Q: What does r2SCAN+rVV10 give for tetragonal Ba2GaBi5 [I4mm, no. 107]?
A: The R(450 nm) is 58 %, the R(550 nm) is 57 %, the R(633 nm) is 58 % and the R(650 nm) is 58 %.

Task: estimate the r2SCAN result for hexagonal Mg2Ir12Si7 [P-6, no. 174].
Answer: R(450 nm) 48 %, R(550 nm) 49 %, R(633 nm) 52 % and R(650 nm) 53 %

Q: What does r2SCAN give for rhombohedral Ca6Mg7 [R-3m, no. 166]?
A: The R(450 nm) is 67 %, the R(550 nm) is 80 %, the R(633 nm) is 85 % and the R(650 nm) is 85 %.

Task: estimate the r2SCAN result for tetragonal MgV4Ir5 [P4/mmm, no. 123].
Answer: R(450 nm) 60 %, R(550 nm) 60 %, R(633 nm) 60 % and R(650 nm) 60 %

Q: What does r2SCAN give for hexagonal Hf2Fe3Si [P63/mmc, no. 194]?
A: The R(450 nm) is 55 %, the R(550 nm) is 56 %, the R(633 nm) is 58 % and the R(650 nm) is 58 %.

Q: What does r2SCAN give for hexagonal TiReSi [P-62m, no. 189]?
A: The R(450 nm) is 56 %, the R(550 nm) is 59 %, the R(633 nm) is 57 % and the R(650 nm) is 56 %.

Q: What does r2SCAN give for orthorhombic La3YS4 [Cmmm, no. 65]?
A: The R(450 nm) is 25 %, the R(550 nm) is 33 %, the R(633 nm) is 65 % and the R(650 nm) is 69 %.

Task: estimate the r2SCAN result for CrB-type YbSi.
Answer: R(450 nm) 38 %, R(550 nm) 39 %, R(633 nm) 35 % and R(650 nm) 36 %

Q: What does r2SCAN give for hexagonal ordered LaGa1.5Al1.5 [P-6m2, no. 187]?
A: The R(450 nm) is 59 %, the R(550 nm) is 63 %, the R(633 nm) is 66 % and the R(650 nm) is 66 %.

Q: What does r2SCAN give for tetragonal Sr2Zn4SnSi3 [P-4m2, no. 115]?
A: The R(450 nm) is 55 %, the R(550 nm) is 49 %, the R(633 nm) is 47 % and the R(650 nm) is 46 %.

Task: estimate the r2SCAN result for cubic Ca3Ni4Al4 [I-43m, no. 217].
Answer: R(450 nm) 48 %, R(550 nm) 47 %, R(633 nm) 51 % and R(650 nm) 52 %

Task: estimate the r2SCAN result for monoclinic Ca3Pt3Ga8 [C2/m, no. 12].
Answer: R(450 nm) 56 %, R(550 nm) 60 %, R(633 nm) 59 % and R(650 nm) 59 %